Computed values

## IrCaGe3 (space group I4mm)
r2SCAN results
SC gap: 0.13 meV
London penetration depth λ_L: 57 nm
coherence length ξ: 680 nm
Sommerfeld constant γ including the electron-phonon factor (1 + λ): 5.5 mJ/(K² mol of formula units)
DOS at E_F summed over both spin channels: 0.31 per eV per atom
plasma frequency ω_p: 4.2 eV